ordered Mg0.4Zn0.6Se0.2S0.8 (I-4m2) was studied in r²SCAN, where its vib. entropy (50 K) equals 6.4 J/(mol K), its vib. entropy (100 K) equals 18.8 J/(mol K), its vib. entropy (200 K) equals 41.8 J/(mol K), its vib. entropy (298 K) equals 58.8 J/(mol K), its vib. entropy (600 K) equals 91.8 J/(mol K) and its vib. entropy (1000 K) equals 116.8 J/(mol K).
Within r²SCAN, G-phase Zr6Co16Ge7 is found to have a vib. entropy (50 K) of 41 J/(mol K), a vib. entropy (100 K) of 209 J/(mol K), a vib. entropy (200 K) of 560 J/(mol K), a vib. entropy (298 K) of 815 J/(mol K), a vib. entropy (600 K) of 1296 J/(mol K) and a vib. entropy (1000 K) of 1662 J/(mol K).
Within r²SCAN, Ba2Ir3O8 (C2/m) is found to have a vib. entropy (50 K) of 31 J/(mol K), a vib. entropy (100 K) of 88 J/(mol K), a vib. entropy (200 K) of 196 J/(mol K), a vib. entropy (298 K) of 287 J/(mol K), a vib. entropy (600 K) of 485 J/(mol K) and a vib. entropy (1000 K) of 644 J/(mol K).
Y2CrSbO7 (Imma) was studied in r2SCAN+U, where its vib. entropy (50 K) equals 10 J/(mol K), its vib. entropy (100 K) equals 43 J/(mol K), its vib. entropy (200 K) equals 124 J/(mol K), its vib. entropy (298 K) equals 198 J/(mol K), its vib. entropy (600 K) equals 362 J/(mol K) and its vib. entropy (1000 K) equals 495 J/(mol K).
celsian (BaAl2Si2O8) was studied in r²SCAN, where its vib. entropy (50 K) equals 20 J/(mol K), its vib. entropy (100 K) equals 62 J/(mol K), its vib. entropy (200 K) equals 148 J/(mol K), its vib. entropy (298 K) equals 222 J/(mol K), its vib. entropy (600 K) equals 396 J/(mol K) and its vib. entropy (1000 K) equals 547 J/(mol K). In experiments on BaAl2Si2O8 (phase not stated), the standard entropy is 236.8 J/(mol K) (298 K).
Within r²SCAN, Cu3Au-type MnPt3 is found to have a vib. entropy (50 K) of 16.0 J/(mol K), a vib. entropy (100 K) of 53.6 J/(mol K), a vib. entropy (200 K) of 110.8 J/(mol K), a vib. entropy (298 K) of 148.4 J/(mol K), a vib. entropy (600 K) of 216.4 J/(mol K) and a vib. entropy (1000 K) of 267.2 J/(mol K).
Within r²SCAN, Cu6InO8 (Fm-3m) is found to have a vib. entropy (50 K) of 16 J/(mol K), a vib. entropy (100 K) of 66 J/(mol K), a vib. entropy (200 K) of 184 J/(mol K), a vib. entropy (298 K) of 290 J/(mol K), a vib. entropy (600 K) of 516 J/(mol K) and a vib. entropy (1000 K) of 700 J/(mol K).
Within r²SCAN, Nd3AgSiS7 (P6_3) is found to have a vib. entropy (50 K) of 37 J/(mol K), a vib. entropy (100 K) of 120 J/(mol K), a vib. entropy (200 K) of 263 J/(mol K), a vib. entropy (298 K) of 365 J/(mol K), a vib. entropy (600 K) of 563 J/(mol K) and a vib. entropy (1000 K) of 713 J/(mol K).
Li2EuGeS4 (I-42m) was studied in r²SCAN, where its vib. entropy (50 K) equals 22.4 J/(mol K), its vib. entropy (100 K) equals 70.4 J/(mol K), its vib. entropy (200 K) equals 158.4 J/(mol K), its vib. entropy (298 K) equals 225.6 J/(mol K), its vib. entropy (600 K) equals 356.0 J/(mol K) and its vib. entropy (1000 K) equals 455.2 J/(mol K).
Within r²SCAN, GdCoGa2 (Cmmm) is found to have a vib. entropy (50 K) of 17.2 J/(mol K), a vib. entropy (100 K) of 53.6 J/(mol K), a vib. entropy (200 K) of 109.6 J/(mol K), a vib. entropy (298 K) of 146.4 J/(mol K), a vib. entropy (600 K) of 214.4 J/(mol K) and a vib. entropy (1000 K) of 264.8 J/(mol K).
ordered CdTe0.75Se0.25 (P-43m) was studied in r2SCAN+rVV10, where its vib. entropy (50 K) equals 20.4 J/(mol K), its vib. entropy (100 K) equals 43.4 J/(mol K), its vib. entropy (200 K) equals 74.0 J/(mol K), its vib. entropy (298 K) equals 93.2 J/(mol K), its vib. entropy (600 K) equals 127.6 J/(mol K) and its vib. entropy (1000 K) equals 152.8 J/(mol K).
Within r²SCAN, CuPtWO6 (Pc) is found to have a vib. entropy (50 K) of 9.9 J/(mol K), a vib. entropy (100 K) of 38.7 J/(mol K), a vib. entropy (200 K) of 106.2 J/(mol K), a vib. entropy (298 K) of 165.6 J/(mol K), a vib. entropy (600 K) of 297.9 J/(mol K) and a vib. entropy (1000 K) of 405.9 J/(mol K).
Dy2O2(CN2) (P-3m1) was studied in r²SCAN, where its vib. entropy (50 K) equals 9.8 J/(mol K), its vib. entropy (100 K) equals 36.4 J/(mol K), its vib. entropy (200 K) equals 92.4 J/(mol K), its vib. entropy (298 K) equals 137.9 J/(mol K), its vib. entropy (600 K) equals 237.3 J/(mol K) and its vib. entropy (1000 K) equals 318.5 J/(mol K).
Within r2SCAN+U, Cs5CdNi4F15 (P63/mmc) is found to have a vib. entropy (50 K) of 98 J/(mol K), a vib. entropy (100 K) of 270 J/(mol K), a vib. entropy (200 K) of 562 J/(mol K), a vib. entropy (298 K) of 775 J/(mol K), a vib. entropy (600 K) of 1185 J/(mol K) and a vib. entropy (1000 K) of 1498 J/(mol K).
CsMgBr3 (P6_3/mmc) was studied in r2SCAN+rVV10, where its vib. entropy (50 K) equals 48.0 J/(mol K), its vib. entropy (100 K) equals 105.5 J/(mol K), its vib. entropy (200 K) equals 180.0 J/(mol K), its vib. entropy (298 K) equals 227.5 J/(mol K), its vib. entropy (600 K) equals 313.0 J/(mol K) and its vib. entropy (1000 K) equals 376.5 J/(mol K).
Within r2SCAN+rVV10, ordered FeTe0.25Se0.75 (Amm2) is found to have a vib. entropy (50 K) of 9.4 J/(mol K), a vib. entropy (100 K) of 25.6 J/(mol K), a vib. entropy (200 K) of 52.0 J/(mol K), a vib. entropy (298 K) of 70.2 J/(mol K), a vib. entropy (600 K) of 104.0 J/(mol K) and a vib. entropy (1000 K) of 129.2 J/(mol K).